{"formula": "amorphous La₀.₃₆Si₀.₃₆Mg₀.₂₂Ti₀.₀₆O₁.₁N₀.₃₃", "xc": "HSE06", "remark": "a learned potential made the glass", "calculated gap with tail states [eV]": 3.922}
{"formula": "amorphous Si₀.₇₅Sc₀.₂₅O₀.₉₄N₀.₆₂", "xc": "HSE06", "remark": "a learned potential made the glass", "calculated gap with tail states [eV]": 4.366}